First-principles data

Task: estimate the r²SCAN result for SrMg$_2$Ag$_4$ (I4/mmm).
Answer: energy above hull 17 meV/atom, cohesive energy 2.61 eV/atom, states at Fermi level 0.38 per eV per atom, unenhanced Sommerfeld coefficient 6.23 mJ/(mol K²) and density 6.33 g/cm³

Q: What does PBEsol+DMFT give for tetragonal PdO (P42/mmc) (+1% uniaxial strain along [001])?
A: The electronic heat capacity coefficient γ is 1.302 mJ/(mol K²).

Q: What does r²SCAN give for ScNbAl$_2$ (P4/mmm)?
A: The energy above hull is 107 meV/atom, the cohesive energy is 4.75 eV/atom, the states at Fermi level is 0.72 per eV per atom, the unenhanced Sommerfeld coefficient is 6.80 mJ/(mol K²) and the density is 4.50 g/cm³.

Task: estimate the r²SCAN result for MgZr4In (Cmmm).
Answer: energy above hull 32 meV/atom, cohesive energy 4.65 eV/atom, states at Fermi level 0.82 per eV per atom, unenhanced Sommerfeld coefficient 11.52 mJ/(mol K²) and density 6.16 g/cm³

Task: estimate the r²SCAN result for CaLaN$_4$ (C2).
Answer: energy above hull 28 meV/atom, cohesive energy 5.01 eV/atom, states at Fermi level 0.47 per eV per atom, unenhanced Sommerfeld coefficient 6.60 mJ/(mol K²) and density 4.67 g/cm³

Q: What does r²SCAN give for Sr$_2$Ir$_3$PtSn$_4$ (P$\bar{4}$m2)?
A: The energy above hull is 30 meV/atom, the cohesive energy is 4.95 eV/atom, the states at Fermi level is 0.67 per eV per atom, the unenhanced Sommerfeld coefficient is 15.7 mJ/(mol K²), the density is 10.5 g/cm³ and the formation energy with spin-orbit coupling is -0.557 eV/atom.

Task: estimate the PBEsol+DMFT result for TiS (P$\bar{6}$m2) (pressurized to 16 GPa).
Answer: electronic heat capacity coefficient γ 0.758 mJ/(mol K²)

Q: What does r²SCAN give for Pd$_4$Pt$_5$Ag$_2$ (C2/m)?
A: The energy above hull is 59 meV/atom, the cohesive energy is 4.59 eV/atom, the states at Fermi level is 1.13 per eV per atom, the unenhanced Sommerfeld coefficient is 29.3 mJ/(mol K²), the density is 15.57 g/cm³ and the formation energy with spin-orbit coupling is 0.004 eV/atom.

Q: What does r2SCAN+U+rVV10 give for VOCl (Pmmn)?
A: The isochoric heat capacity (50 K) is 10.2 J/(mol K), the isochoric heat capacity (100 K) is 26.4 J/(mol K), the isochoric heat capacity (200 K) is 49.8 J/(mol K), the isochoric heat capacity (298 K) is 60.6 J/(mol K), the isochoric heat capacity (600 K) is 70.8 J/(mol K) and the isochoric heat capacity (1000 K) is 73.2 J/(mol K).

Q: What does r²SCAN give for CoPd$_3$Cu (C2/m)?
A: The energy above hull is 31 meV/atom, the cohesive energy is 4.22 eV/atom, the states at Fermi level is 0.63 per eV per atom, the unenhanced Sommerfeld coefficient is 7.40 mJ/(mol K²) and the density is 10.77 g/cm³.

Q: What does PBEsol+DMFT give for Pt$_4$Pd$_4$Zn (I4/mmm)?
A: The electronic heat capacity coefficient γ is 27.288 mJ/(mol K²).

Task: estimate the r2SCAN+rVV10 result for AuY₂Te (No. 63).
Answer: energy above hull 25 meV/atom, cohesive energy 5.00 eV/atom, states at Fermi level 0.48 per eV per atom, unenhanced Sommerfeld coefficient 4.48 mJ/(mol K²), density 7.90 g/cm³ and formation energy with spin-orbit coupling -1.267 eV/atom

Task: estimate the r2SCAN+U result for Fe(SeO3)F (P21/c).
Answer: vibrational entropy (50 K) 8.4 J/(mol K), vibrational entropy (100 K) 31.8 J/(mol K), vibrational entropy (200 K) 81.0 J/(mol K), vibrational entropy (298 K) 122.4 J/(mol K), vibrational entropy (600 K) 212.4 J/(mol K) and vibrational entropy (1000 K) 285.0 J/(mol K)

Task: estimate the r²SCAN result for YIr2CuB (P4/mmm).
Answer: energy above hull 106 meV/atom, cohesive energy 6.27 eV/atom, states at Fermi level 0.15 per eV per atom, unenhanced Sommerfeld coefficient 1.70 mJ/(mol K²), density 12.45 g/cm³ and formation energy with spin-orbit coupling -0.553 eV/atom

Q: What does r²SCAN give for Zr$_{10}$Ga$_6$N (P$\bar{3}$1m)?
A: The energy above hull is 7 meV/atom, the cohesive energy is 5.42 eV/atom, the states at Fermi level is 0.87 per eV per atom, the unenhanced Sommerfeld coefficient is 35.0 mJ/(mol K²) and the density is 6.91 g/cm³.

Q: What does r²SCAN give for Y4AuTeS2 (P2/m)?
A: The energy above hull is 69 meV/atom, the cohesive energy is 5.22 eV/atom, the states at Fermi level is 0.48 per eV per atom, the unenhanced Sommerfeld coefficient is 9.04 mJ/(mol K²), the density is 6.36 g/cm³ and the formation energy with spin-orbit coupling is -1.720 eV/atom.

Task: estimate the r2SCAN+rVV10 result for amorphous Si$_{33.3}$Al$_{8.3}$O$_{16.9}$N$_{41.4}$ (remark: a learned potential made the glass).
Answer: vibrational entropy at 300 K 1.30 k_B per atom and zero-point energy 107 meV/atom

Q: What does PBEsol+DMFT give for V$_2$CrFe (Fm$\bar{3}$m)?
A: The electronic heat capacity coefficient γ is 4.548 mJ/(mol K²).

Task: estimate the r²SCAN result for R-Nb$_2$O$_5$.
Answer: isochoric heat capacity (50 K) 16.8 J/(mol K), isochoric heat capacity (100 K) 53.9 J/(mol K), isochoric heat capacity (200 K) 105.0 J/(mol K), isochoric heat capacity (298 K) 130.9 J/(mol K), isochoric heat capacity (600 K) 159.6 J/(mol K) and isochoric heat capacity (1000 K) 168.7 J/(mol K)
When Nb2O5 (high-temperature form, P2/m) is measured, the heat capacity is 31.57 cal/(mol K) (298 K).

Task: estimate the PBEsol+DMFT result for D022-TiNi$_3$.
Answer: electronic heat capacity coefficient γ 8.244 mJ/(mol K²)

Q: What does r²SCAN give for LaVNiP$_2$ (I$\bar{4}$m2)?
A: The energy above hull is 103 meV/atom, the cohesive energy is 5.13 eV/atom, the states at Fermi level is 0.31 per eV per atom, the unenhanced Sommerfeld coefficient is 3.65 mJ/(mol K²) and the density is 5.93 g/cm³.

Task: estimate the r2SCAN+rVV10, harmonic result for Ag$_2$SnTeS$_2$ (Cmc2$_1$).
Answer: ratio of the lowest phonon gap's upper edge to its lower (1 if there is no gap) by r2SCAN 1.23, zero-point energy by r2SCAN 26.4 meV per atom and vibrational entropy at 298 K by r2SCAN 261.0 J/(mol K)

Q: What does r2SCAN, harmonic, at constant volume give for defect chalcopyrite ZnGa$_2$S$_4$?
A: The harmonic heat capacity at 298 K by r2SCAN is 155.4 J/(mol K).
Measurements on ZnGa2S4 (phase not stated) find a heat capacity of 164.6 J/(mol K) (300 K, smoothed values).

Q: What does r2SCAN+rVV10 give for BaTeF (C2/m)?
A: The vibrational entropy (50 K) is 21.0 J/(mol K), the vibrational entropy (100 K) is 51.6 J/(mol K), the vibrational entropy (200 K) is 95.1 J/(mol K), the vibrational entropy (298 K) is 123.3 J/(mol K), the vibrational entropy (600 K) is 174.6 J/(mol K) and the vibrational entropy (1000 K) is 212.4 J/(mol K).

Task: estimate the PBEsol+DMFT result for Cr$_4$IrRhSi$_2$ (P$\bar{4}$m2).
Answer: electronic heat capacity coefficient γ 44.752 mJ/(mol K²)

Q: What does r²SCAN give for Ti$_6$Mn$_5$Au (Immm)?
A: The cohesive energy is 4.15 eV/atom, the states at Fermi level is 0.90 per eV per atom, the unenhanced Sommerfeld coefficient is 25.4 mJ/(mol K²), the density is 6.99 g/cm³ and the formation energy with spin-orbit coupling is -0.190 eV/atom.

Q: What does r²SCAN give for CaCuGe3 (C2/m)?
A: The energy above hull is 64 meV/atom, the cohesive energy is 3.83 eV/atom, the states at Fermi level is 0.26 per eV per atom, the unenhanced Sommerfeld coefficient is 3.05 mJ/(mol K²) and the density is 5.56 g/cm³.

Q: What does r²SCAN give for Fr$_2$TaPo$_3$O$_{12}$ (R$\bar{3}$m)?
A: The states at Fermi level is 0.18 per eV per atom, the unenhanced Sommerfeld coefficient is 7.6 mJ/(mol K²), the density is 7.67 g/cm³, the formation energy with spin-orbit coupling is -1.320 eV/atom and the states at Fermi level with spin-orbit coupling is 0.19 per eV per atom.

Q: What does r²SCAN give for Y5InGa2 (I4/mcm)?
A: The energy above hull is 0.0 meV/atom, the cohesive energy is 4.20 eV/atom, the states at Fermi level is 0.59 per eV per atom, the unenhanced Sommerfeld coefficient is 11.20 mJ/(mol K²) and the density is 5.37 g/cm³.

Task: estimate the harmonic phonons in HSE06 (as a correction to r2SCAN's) result for ZrSnO$_4$ (P2/c) (element: Zr).
Answer: ratio of the lowest phonon gap's upper edge to its lower (1 if there is no gap) by HSE06 1, zero-point energy by HSE06 69.6 meV per atom, vibrational entropy at 298 K by HSE06 106.2 J/(mol K), harmonic heat capacity at 298 K by HSE06 112.2 J/(mol K), mean frequency of Zr's vibrations by HSE06 223 cm⁻¹ and mean force constant of Zr by HSE06 344 N/m

Task: estimate the r²SCAN result for Cu$_3$MnCr$_8$Se$_{16}$ (R3m).
Answer: energy above hull 2 meV/atom, cohesive energy 3.73 eV/atom, states at Fermi level 0.34 per eV per atom, unenhanced Sommerfeld coefficient 22.1 mJ/(mol K²) and density 5.61 g/cm³

Task: estimate the r²SCAN result for Mg2PtAl (P63/mmc).
Answer: energy above hull 0.0 meV/atom, cohesive energy 3.93 eV/atom, states at Fermi level 0.27 per eV per atom, unenhanced Sommerfeld coefficient 2.52 mJ/(mol K²), density 6.35 g/cm³ and formation energy with spin-orbit coupling -0.751 eV/atom